Computed values

When SrBi2O6 (P63/mcm) is calculated with r2SCAN + SOC, the σ/τ at zero doping and T = 900 K is 0.00029 ×10¹⁸ per Ω m s.
When Ag3SiP7 (P2_1/m) is calculated with r2SCAN + SOC (remark: The undoped crystal's own electrons and holes change the coefficient by 10 μV/K or more up to 10¹⁸ per cm³ at 600 K and up to 10¹⁹ at 900 K, and the second set's often at heavier doping and lower temperature too. Those values hang on the gap, and on giving electrons and holes the same relaxation time. r2SCAN usually makes a gap too narrow. HSE06 gives these bands a gap of 0.96 eV), the σ/τ at zero doping and T = 300 K is 2.6e-05 ×10¹⁸ per Ω m s, the σ/τ at zero doping and T = 600 K is 0.022 ×10¹⁸ per Ω m s and the σ/τ at zero doping and T = 900 K is 0.27 ×10¹⁸ per Ω m s.
When Nb2O3 (C2/c) is calculated with r2SCAN + SOC (remark: The undoped crystal's own electrons and holes change the coefficient by 10 μV/K or more up to 10²¹ per cm³ at 300 K, up to 10²¹ at 600 K and up to 10²¹ at 900 K, and the second set's often at heavier doping and lower temperature too. Those values, of which some even have their sign reversed, hang on the overlap, and on giving electrons and holes the same relaxation time. r2SCAN can close a real gap. HSE06 gives these bands no gap), the σ/τ at zero doping and T = 300 K is 75 ×10¹⁸ per Ω m s, the σ/τ at zero doping and T = 600 K is 75 ×10¹⁸ per Ω m s and the σ/τ at zero doping and T = 900 K is 76 ×10¹⁸ per Ω m s.
We ran r2SCAN + SOC on CaZrN2 (R-3m) (remark: The undoped crystal's own electrons and holes change the coefficient by 10 μV/K or more up to 10¹⁸ per cm³ at 900 K, and the second set's often at heavier doping and lower temperature too. Those values hang on the gap, and on giving electrons and holes the same relaxation time. r2SCAN usually makes a gap too narrow. HSE06 gives these bands a gap of 1.38 eV) and found that its σ/τ at zero doping and T = 600 K is 0.0027 ×10¹⁸ per Ω m s and its σ/τ at zero doping and T = 900 K is 0.072 ×10¹⁸ per Ω m s.
We ran r2SCAN + SOC on AgV3O8 (P2_1/m) (remark: The undoped crystal's own electrons and holes change the coefficient by 10 μV/K or more up to 10¹⁸ per cm³ at 600 K and up to 10²⁰ at 900 K, and the second set's often at heavier doping and lower temperature too. Those values, of which some even have their sign reversed, hang on the gap, and on giving electrons and holes the same relaxation time. r2SCAN usually makes a gap too narrow. HSE06 gives these bands a gap of 2.04 eV; The holes are so heavy that they may hop rather than move in bands, which the calculation assumes) and found that its σ/τ at zero doping and T = 600 K is 0.0024 ×10¹⁸ per Ω m s and its σ/τ at zero doping and T = 900 K is 0.064 ×10¹⁸ per Ω m s.
When AgAuS (P21/m) is calculated with r2SCAN + SOC (remark: The undoped crystal's own electrons and holes change the coefficient by 10 μV/K or more up to 10¹⁸ per cm³ at 600 K and up to 10¹⁹ at 900 K, and the second set's often at heavier doping and lower temperature too. Those values, of which some even have their sign reversed, hang on the gap, and on giving electrons and holes the same relaxation time. r2SCAN usually makes a gap too narrow. HSE06 gives these bands a gap of 0.75 eV), the σ/τ at zero doping and T = 300 K is 0.0012 ×10¹⁸ per Ω m s, the σ/τ at zero doping and T = 600 K is 0.12 ×10¹⁸ per Ω m s and the σ/τ at zero doping and T = 900 K is 0.68 ×10¹⁸ per Ω m s.
When ZnTe (zinc telluride) (P6_3mc) is calculated with r2SCAN + SOC, the intrinsic a-axis conductivity normalised by the relaxation time τ at 900 K is 0.00017 ×10¹⁸ per Ω m s.
We ran r2SCAN + SOC on alpha-sodium monouranate and found that its intrinsic a-axis conductivity normalised by the relaxation time τ at 900 K is 3.3e-05 ×10¹⁸ per Ω m s, its σbb/τ at zero doping and T = 900 K is 5.9e-05 ×10¹⁸ per Ω m s and its undoped conductivity σ along lattice vector c divided by scattering time τ at 900 K is 0.00020 ×10¹⁸ per Ω m s.
When AlGeSe (R-3m) is calculated with HSE06 + SOC, the σ/τ at zero doping and T = 600 K is 4.2e-05 ×10¹⁸ per Ω m s and the σ/τ at zero doping and T = 900 K is 0.0042 ×10¹⁸ per Ω m s.
We ran HSE06 + SOC on HgBeTe2 (Cm) and found that its σ/τ at zero doping and T = 900 K is 0.0011 ×10¹⁸ per Ω m s.
When In2Se3 (P-3m1) is calculated with HSE06 + SOC, the σ/τ at zero doping and T = 600 K is 0.065 ×10¹⁸ per Ω m s and the σ/τ at zero doping and T = 900 K is 0.76 ×10¹⁸ per Ω m s.